| Compound | Space group | Theory | Result |
|---|---|---|---|
| triclinic Bi₂O₂₁S₆ | P-1 | r2SCAN meta-GGA | conduction-band Fröhlich electron–phonon coupling constant 9.33; average LO phonon energy 41 meV |
| monoclinic GeO₆Te₂ | P2₁/c | r2SCAN meta-GGA | conduction-band Fröhlich electron–phonon coupling constant 3.38; electron polaron binding energy E_p 214 meV; average LO phonon energy 62 meV |
| YBiCu2O2Se2 | P4mm | r2SCAN meta-GGA | conduction-band Fröhlich electron–phonon coupling constant 0.837; electron polaron binding energy E_p 25 meV; electron polaron effective mass 0.25 mₑ; average LO phonon energy 30 meV |
| monoclinic Ga₂Mg₂N₄Sr | Cm | r2SCAN meta-GGA | conduction-band Fröhlich electron–phonon coupling constant 0.935; electron polaron binding energy E_p 53 meV; electron polaron effective mass 0.26 mₑ |
| orthorhombic Ba₂BiInS₅ | Cmc2₁ | r²SCAN+rVV10 and r²SCAN | conduction-band Fröhlich electron–phonon coupling constant 1.52; electron polaron binding energy E_p 41 meV; electron polaron effective mass 0.42 mₑ; hole Fröhlich coupling constant 2.51; polaron binding energy for holes 68 meV; hole polaron effective mass 1.5 mₑ |
| tetragonal MgTe₄Zn₃ | I-42m | r²SCAN+rVV10 and r²SCAN | conduction-band Fröhlich electron–phonon coupling constant 0.319; electron polaron binding energy E_p 8.8 meV; electron polaron effective mass 0.15 mₑ; hole Fröhlich coupling constant 0.654; polaron binding energy for holes 18 meV; hole polaron effective mass 0.74 mₑ |
| Ga2TiO5 | Cmcm | r2SCAN meta-GGA | conduction-band Fröhlich electron–phonon coupling constant 3.34; electron polaron binding energy E_p 249 meV; electron polaron effective mass 3.6 mₑ; hole Fröhlich coupling constant 3.24; polaron binding energy for holes 241 meV; average LO phonon energy 71 meV |
| rhombohedral RbSmTe₂ | R-3m | r²SCAN+rVV10 and r²SCAN | conduction-band Fröhlich electron–phonon coupling constant 1.69; electron polaron binding energy E_p 32 meV; electron polaron effective mass 0.68 mₑ; hole Fröhlich coupling constant 1.64; polaron binding energy for holes 31 meV; hole polaron effective mass 0.66 mₑ |
| orthorhombic AsMg₂N₃ | Cmc2₁ | r2SCAN meta-GGA | conduction-band Fröhlich electron–phonon coupling constant 0.746; electron polaron binding energy E_p 67 meV; electron polaron effective mass 0.34 mₑ; hole Fröhlich coupling constant 1.73; polaron binding energy for holes 159 meV; hole polaron effective mass 2.3 mₑ |
| α-MgO₄S | - | r2SCAN meta-GGA | conduction-band Fröhlich electron–phonon coupling constant 2.41; electron polaron binding energy E_p 181 meV; electron polaron effective mass 0.80 mₑ; hole Fröhlich coupling constant 5.13; polaron binding energy for holes 404 meV; average LO phonon energy 73 meV |
| monoclinic F₈MgO₂V₂ | C2/m | r²SCAN+rVV10 and r²SCAN | conduction-band Fröhlich electron–phonon coupling constant 14.3; hole Fröhlich coupling constant 11.9; average LO phonon energy 62 meV |
| olivine GeMg₂O₄ | - | r2SCAN meta-GGA | conduction-band Fröhlich electron–phonon coupling constant 1.67; electron polaron binding energy E_p 136 meV; electron polaron effective mass 0.55 mₑ; hole Fröhlich coupling constant 4.13; polaron binding energy for holes 349 meV; hole polaron effective mass 8.5 mₑ |
| tetragonal LaVO4 | I41/amd | r2SCAN meta-GGA | conduction-band Fröhlich electron–phonon coupling constant 3.11; electron polaron binding energy E_p 188 meV; electron polaron effective mass 2.4 mₑ; average LO phonon energy 58 meV |
| orthorhombic CuRbS₄Sm₂ | Cmcm | r2SCAN meta-GGA | conduction-band Fröhlich electron–phonon coupling constant 1.77; electron polaron binding energy E_p 58 meV; electron polaron effective mass 0.95 mₑ; hole Fröhlich coupling constant 2.13; polaron binding energy for holes 71 meV; hole polaron effective mass 1.6 mₑ |
| alpha-KLuO₈W₂ | - | r2SCAN meta-GGA | conduction-band Fröhlich electron–phonon coupling constant 5.14; electron polaron binding energy E_p 346 meV; average LO phonon energy 63 meV |
| trigonal CaBr₂·6H₂O | P321 | r²SCAN+rVV10 and r²SCAN | conduction-band Fröhlich electron–phonon coupling constant 3.01; electron polaron binding energy E_p 134 meV; electron polaron effective mass 0.78 mₑ; hole Fröhlich coupling constant 7.74; average LO phonon energy 43 meV |
| rhombohedral CrK₃MnO₈ | R3m | r2SCAN meta-GGA | conduction-band Fröhlich electron–phonon coupling constant 20.5; hole Fröhlich coupling constant 8.37; average LO phonon energy 26 meV |
| orthorhombic B₂O₆Sr₃ | Pnnm | r2SCAN meta-GGA | conduction-band Fröhlich electron–phonon coupling constant 2.85; electron polaron binding energy E_p 159 meV; electron polaron effective mass 0.96 mₑ; hole Fröhlich coupling constant 6.83; average LO phonon energy 54 meV |
| orthorhombic Er₂O₄Sr | Pnma | r2SCAN meta-GGA | conduction-band Fröhlich electron–phonon coupling constant 2.63; electron polaron binding energy E_p 173 meV; electron polaron effective mass 1.3 mₑ; average LO phonon energy 64 meV |
| Cu2ZnSiTeSe3 | Cm | r2SCAN meta-GGA | conduction-band Fröhlich electron–phonon coupling constant 0.174; electron polaron binding energy E_p 4.9 meV; electron polaron effective mass 0.12 mₑ; hole Fröhlich coupling constant 0.352; polaron binding energy for holes 10 meV; average LO phonon energy 28 meV |
| TlTbS2 | R-3m | r²SCAN+rVV10 and r²SCAN | conduction-band Fröhlich electron–phonon coupling constant 2.35; electron polaron binding energy E_p 69 meV; electron polaron effective mass 1.6 mₑ; hole Fröhlich coupling constant 1.40; polaron binding energy for holes 41 meV; hole polaron effective mass 0.45 mₑ |
| monoclinic C₃N₆Y₂ | C2/m | r2SCAN meta-GGA | conduction-band Fröhlich electron–phonon coupling constant 2.92; electron polaron binding energy E_p 171 meV; hole Fröhlich coupling constant 3.91; polaron binding energy for holes 234 meV; average LO phonon energy 59 meV |
| trigonal CdSSeZn | P3m1 | r2SCAN meta-GGA | conduction-band Fröhlich electron–phonon coupling constant 0.475; electron polaron binding energy E_p 16 meV; electron polaron effective mass 0.15 mₑ; hole Fröhlich coupling constant 1.11; polaron binding energy for holes 37 meV; hole polaron effective mass 1.2 mₑ |
| orthorhombic Zn(NH₃)CO₃ | Pna2₁ | r²SCAN+rVV10 and r²SCAN | conduction-band Fröhlich electron–phonon coupling constant 2.81; electron polaron binding energy E_p 148 meV; electron polaron effective mass 1.1 mₑ; hole Fröhlich coupling constant 7.14; average LO phonon energy 51 meV |